| Compound | Symmetry | Case | Theory | Result |
|---|---|---|---|---|
| Y$_9$Hf$_{10}$N$_{20}$ | P$\bar{1}$ | - | r²SCAN | ΔE$_f$ -1.92 eV per atom |
| Ag$_2$RhGa | P4/mmm | - | r²SCAN | G-modulus 54.3 GPa; E 145 GPa; negative ratio of transverse to axial strain 0.33; density 10.4 g/cm³; bulk modulus under hydrostatic loading 144 GPa; A^U 1.0 |
| ThCr2Si2-type BaRh2As2 | I4/mmm | - | r²SCAN | superconducting energy gap 0.17 meV; superconducting gap spread 88 %; λ$_L$ 59 nm; superconducting coherence length 380 nm; phonon-enhanced Sommerfeld coefficient 11 mJ/(K² mol of formula units); electronic density of states N(E$_F$) for both spin directions 0.63 per eV per atom |
| AuAsO$_3$ | C2/m | (100) face, slab thickness = 4.8 Å | HISS+SOC | CBM depth below vacuum 4.41 eV |
| C7H6N2O2S | Pna21 | - | r2SCAN+rVV10 | V/N 10.9 Å3/atom |
| Sc3Hf3TiN8 | R-3m | - | r²SCAN | DOS at E$_F$ with SOC 0.11 per eV per atom; spin-orbit-corrected cohesive energy E$_{coh}$ 6.84 eV per atom |
| AuVO$_3$ | Fmmm | (010) face | r²SCAN | surface ionization energy 5.67 eV |
| Al$_5$P$_2$AsSb$_2$ | R3m | - | optB86b-vdW | orientationally averaged effective hole mass (harmonic average) 0.278 m₀ |
| Ba3Sr4Ag4 | Immm | - | r²SCAN | unscreened plasma frequency 2.43 eV; v$_F$,rms 3.41 ×10⁵ m/s; bulk resistivity × electron mean free path 30.8 ×10⁻¹⁶ Ω m²; ħω_p,min 2.20 eV; largest intraband plasma frequency 2.62 eV; product of bulk resistivity and mean free path (ρ$_{0λ}$) along the optimal axis 26.7 ×10⁻¹⁶ Ω m² |
| double perovskite Ba$_2$MgMoO$_6$ | - | - | r²SCAN | static relative permittivity 22.9 |
| La$_2$NiGe | Pnma | - | r²SCAN | reflectance (λ = 450 nm) 48 %; reflectance (λ = 550 nm) 49 %; reflectance (λ = 633 nm) 52 %; reflectance (λ = 650 nm) 52 % |
| Cs2Li2US4 | C2/m | - | r2SCAN+rVV10 | average net Bader charge per Cs atom 0.79 e; average net Bader charge per Li atom 0.87 e; average net Bader charge per U atom 2.11 e; average net Bader charge per S atom -1.36 e |
| Cs$_3$Fe$_2$Cl$_9$ | P$\bar{3}$m1 | - | HSE | computed band-gap energy 3.07 eV |
| CuGaAl$_4$Se$_8$ | P$\bar{4}$2m | - | Boltzmann equation in r2SCAN | coherence fraction κ$_C$/(κ$_P$ + κ$_C$) at 300 K from r2SCAN BTE calculations 2.26 %; κ$_L$ anisotropy (max/min) at 300 K from the r²SCAN phonon BTE 1.71; minimum principal component of κ$_{ph}$(300 K) from the BTE at the r²SCAN level 4.12 W m-1 K-1; mean relative phonon linewidth at 300 K (BTE, r2SCAN) 1.14 %; average κ$_L$ (r2SCAN, 300 K) 6.06 W m-1 K-1 |
| Ca$_8$Pd$_2$Au | Cm | - | r²SCAN | electron occupation of the 4d subshell per palladium atom 9.7; DOS-weighted average of E − E$_F$ over occupied Pd 4d states -3.04 eV; electron occupation of the 5d subshell per gold atom 9.9; DOS-weighted average of E − E$_F$ over occupied Au 5d states -4.85 eV |
| RbTiCl$_5$ | Imm2 | - | r2SCAN+rVV10 shifted to the HSE06 gap | refractive index n$_a$ at 589 nm 1.82; n$_b$(589 nm) 1.74; c-axis refractive index at 589 nm 1.74 |